First-principles data

* Cu1 Mg1 Zn3 [P1, No. 1]: r2SCAN meta-GGA mass density 6.45 g cm⁻³, formation energy with respect to competing phases 28 meV/atom, atomisation energy per atom 2.13 eV atom⁻¹, total DOS at the Fermi energy 0.25 per eV per atom